Simulation summary

| formula | space group | case | method | remark | result |
|---|---|---|---|---|---|
| zinc-blende gallium(III) arsenide | F-43m | complex formed by As-site Si and a Ga vacancy (SiAs–VGa) | r2SCAN | Si_As–v_Ga(0) can rearrange into a lower defect; Si_As–v_Ga can rearrange into a lower defect | metastable acceptor level (−1/0) above Ev 0.27 eV |
| CaCoNiGe2 | I-4m2 | - | PBEsol+DMFT | - | theoretical electronic band gap 0.00 eV |
| silver aluminum disulfide (AgAlS2) | P3m1 | - | HSE06 | - | C44 22.34 GPa; νH 0.315; polycrystalline P-wave velocity 5.323 km/s; S-wave velocity of the polycrystalline material 2.769 km/s; Debye temperature from elastic constants 349.9 K |
| YAuSe2 | Pmn21 | - | r2SCAN+rVV10 | - | specific heat capacity at constant volume cV (T = 298 K) 0.217 J/(g K) |
| cubic MgS(100) deposited on cubic AlSb(110) | - | - | r2SCAN+rVV10 | - | interfacial work of separation 0.249 J/m^2; shortest nearest-neighbor distance across the interface 2.44 Å; interface dipole -0.647 eV |
| CuGaOS | P2_1/c | - | GW (G0W0 from r2SCAN) | - | quasiparticle weight at the valence band maximum 0.70; CBM quasiparticle weight Z 0.77 |
| NaTl2RhF6 | Fm-3m | - | HSE06 | - | theoretical smallest direct gap 3.99 eV; theoretical SOC-corrected band gap 3.90 eV; theoretical smallest same-k valence-to-conduction gap with SOC 3.90 eV |
| copper germanide (Cu3Ge) | I4/mmm | - | r2SCAN | - | plasma energy ħω_p 7.06 eV; rms Fermi velocity ⟨v_F²⟩^(1/2) 9.15 ×10⁵ m/s; ρλ 9.72 ×10⁻¹⁶ Ω m²; ωp,min 6.26 eV; largest intraband plasma frequency 7.43 eV; ρλ product along the best axis 9.04 ×10⁻¹⁶ Ω m² |
| Cu2ScAlS3Se | P1 | - | HSE06 | - | E_form -1.13 eV/atom |
| GeV4Te8 | F-43m | - | r2SCAN+rVV10 | has imaginary modes; without LO-TO splitting | highest optical phonon frequency at Γ 250 cm^-1 |
| K3TiO3(NH2) | P-1 | - | r2SCAN | - | average net Bader charge per K atom 0.84 e; average net Bader charge per Ti atom 2.13 e; average net Bader charge per O atom -1.31 e; average net Bader charge per N atom -1.42 e; average net Bader charge per H atom 0.36 e |
| BaPtPbH2 | P6_3/mmc | - | r2SCAN | - | total spin magnetic moment with spin-orbit coupling 0.49 μB per formula unit |
| SrLa3Pt | P2_1/m | - | r2SCAN | - | main component Vzz of the EFG tensor at Sr -4.28 ×10²¹ V/m²; ηQ(Sr) 0.30; magnitude of CQ(Sr) 31.6 MHz; maximum strontium nuclear quadrupole resonance (NQR) frequency 5.23 MHz |
| scandium aluminate (ScAlO3) | P6_3cm | temperature: 300, grain: 20 | r2SCAN | - | lattice thermal conductivity κL in the c direction at 300 K from the phonon BTE with the r2SCAN functional 18.11 W/mK |
| RuPt8 | I4/mmm | - | r2SCAN | - | average interband dielectric loss factor ε″ over the 800–2500 nm band 72 |
| HfMoCr | Imma | - | r2SCAN | - | main component Vzz of the EFG tensor at Hf -2.78 ×10²¹ V/m²; ηQ(Hf) 0.09; magnitude of CQ(Hf) 227 MHz; maximum hafnium nuclear quadrupole resonance (NQR) frequency 48.6 MHz; main component Vzz of the EFG tensor at Mo 5.02 ×10²¹ V/m²; ηQ(Mo) 0.54 |